Simulation summary

Task: estimate the r²SCAN+rVV10 result for TlAgB2Cl8 (space group #148).
Answer: absolute value of the nuclear quadrupole coupling constant of boron 0.123 MHz and highest zero-field quadrupole resonance frequency of the B nuclei 0.062 MHz

Q: What does DFT-PBE give for Cr3Co3C (space group #227)?
A: The a-axis length is 10.50 angstrom.

Task: estimate the PBEsol+U result for BaAg6F12 (space group R-3m) (remark: has imaginary modes; without LO-TO splitting).
Answer: highest optical phonon frequency at Γ 435 cm⁻¹

Q: What does HSE06 + spin-orbit coupling give for electron carriers in KP (space group #19)?
A: The Seebeck coefficient (1e+18 cm⁻³ doping, 600 K) is -567 μV K⁻¹, the Seebeck coefficient (1e+19 cm⁻³ doping, 600 K) is -370 μV K⁻¹, the Seebeck coefficient (1e+20 cm⁻³ doping, 600 K) is -184 μV K⁻¹ and the Seebeck coefficient (1e+21 cm⁻³ doping, 600 K) is -60 μV K⁻¹.

Task: estimate the DFT-HSE06 result for CaEuSn4 (space group #10).
Answer: calculated bandgap energy 0.0 eV

Q: What does DFT-r2SCAN give for the (121) Mo5GaC2 surface (space group #71)?
A: The E_vac − EF is 4.4 eV.

Task: estimate the mBJ result for Y2SnGeO7 (space group #8).
Answer: me* 0.62 m_e

Q: What does DFT-HSE06 give for a selenium vacancy in Ag2SiSe3 (space group #14) (4e Wyckoff site, (x, y, z) = (0.04, 0.75, 0.85)) (remark: further charges may be stable)?
A: The (+2/0) level relative to the valence band maximum is 0.27 eV and the (+2/0) level's depth below the conduction band minimum is 1.42 eV.

Task: estimate the DFT-r2SCAN result for LiBeN2H5F4 (space group #33).
Answer: ωLO,max 3510 cm⁻¹

Task: estimate the the study of adsorption in HSE06 (starting from r²SCAN+rVV10's structures) result for the (110) surface of US2O9 (space group P-1).
Answer: HSE06 adsorption energy of H -0.24 eV

Q: What does DFT-r2SCAN give for PdAl3 (space group P21/m)?
A: The ε″ (interband, 3 eV) is 19 and the ε″ (interband, 5 eV) is 5.6.

Task: estimate the DFT-HSE06 result for La2Ag3Au (space group #25).
Answer: N(E) within ~0.2 eV of EF 0.629 states/eV per atom

Task: estimate the Boltzmann equation in PET-MAD, on a structure that the potential relaxed and DFT didn't, with Al's mass set to 65.4 result for ordered Ga0.5Al0.5N (space group #122) (temperature: 300, mass of: Al, mass: 65.4).
Answer: MLIP-BTE ⟨κl⟩ at 300 K with one element assigned a different mass 166.03 W m⁻¹ K⁻¹, κL along the highest-κL direction with one element's mass modified (BTE, MLIP, 300 K) 171.60 W m⁻¹ K⁻¹, lowest directional κL at 300 K from the phonon Boltzmann transport equation using a machine-learning interatomic potential, with one element's mass modified 154.88 W m⁻¹ K⁻¹, lattice thermal conductivity anisotropy ratio κ_max/κ_min at 300 K (BTE, machine-learned potential, one element's mass changed) 1.11, average κL at 300 K without isotope scattering (MLIP, BTE, one element's mass altered) 192.97 W m⁻¹ K⁻¹ and average fractional linewidth Γ/ω at T = 300 K from the ML-potential phonon BTE with a fictitious mass for one atomic species 0.22 %

Task: estimate the DFT-r2SCAN result for Li4PaHf3S8 (space group #166).
Answer: density of states at the Fermi energy including spin-orbit interaction 0.30 per eV per atom

Q: What does DFT-r2SCAN give for AgGaAl2 (space group #166)?
A: The per-atom electron population of the occupied Ag(4d) states is 9.7, the band center ε_4d − EF of occupied Ag states is -5.90 eV, the per-atom electron population of the occupied Ga(4s) states is 1.1, the band center ε_4s − EF of occupied Ga states is -5.97 eV, the per-atom electron population of the occupied Ga(4p) states is 2.0 and the band center ε_4p − EF of occupied Ga states is -4.53 eV.

Q: What does DFT-r2SCAN give for HfCoIr (space group #74) (remark: metallic, and in good metals electrons carry most of the heat)?
A: The B/G is 2.24, the longitudinal sound velocity vL is 4.77 km/s, the transverse elastic wave velocity vt is 2.52 km/s, the average acoustic velocity is 2.82 km/s, the characteristic Debye temperature Θ is 339 K and the minimum lattice thermal conductivity is 0.89 W m⁻¹ K⁻¹.

Q: What does DFT-r2SCAN give for BaIr2Ni (space group #160)?
A: The N(E) within ~0.2 eV of EF is 0.948 states/eV per atom and the mean carrier speed at the Fermi energy is 1.086 10⁵ m/s.

Task: estimate the DFT-r2SCAN result for HfCoCu (space group #63).
Answer: density 11.84 g/cm^3, energy relative to the most stable decomposition products 107 meV/atom, cohesive energy 5.20 eV atom⁻¹ and N(EF) 0.73 per eV per atom

Task: estimate the DFT-r2SCAN result for Ca2CuAu3Zn4 (space group #115).
Answer: bare plasma frequency ωpl 5.41 eV, rms Fermi velocity ⟨v_F²⟩^(1/2) 7.20 ×10⁵ m/s, product of electrical resistivity ρ and carrier mean free path λ 13.2 ×10⁻¹⁶ Ω m², lowest plasma frequency ωp 4.34 eV, maximum plasma energy ħω_p 5.88 eV and electrical resistivity times electron mean free path (ρ·λ) for transport along the best axis 11.2 ×10⁻¹⁶ Ω m²

Q: What does MACE-MPA-0 (machine-learned potential) give for NbFeNiSi2 (space group #119)?
A: The elastic tensor component C44 is 94.13 GPa, the polycrystalline Poisson's ratio ν (Hill average) is 0.317, the aggregate compressional wave velocity VP is 6.911 km/s, the transverse sound velocity vt of the polycrystalline aggregate is 3.579 km/s and the Debye temperature derived from elastic moduli is 508.8 K.

Task: estimate the DFT-r2SCAN result for SrCuNpSe4 (space group #11).
Answer: saturation magnetization 0.23 T and spin polarization P at the Fermi energy 79 %

Q: What does DFT-r2SCAN give for CsRb3K2As2 (space group P3m1) (-1% uniaxial strain along [0001])?
A: The a-axis length is 5.913 angstrom, the unit cell dimension c is 10.94 angstrom, the density is 3.095 g/cm^3, the average nearest-neighbour interatomic distance is 3.514 angstrom, the minimum first-shell coordination distance d_min of As is 3.414 angstrom and the first-shell As bond distance (max.) is 3.886 angstrom.

Q: What does HSE12 give for Hg7Se6Te (space group #160)?
A: The calculated bandgap energy is 0.0 eV.

Task: estimate the DFT-r2SCAN result for SrAu2O2 (space group #141) (remark: has imaginary modes; without LO-TO splitting).
Answer: highest optical phonon frequency at Γ 551 cm⁻¹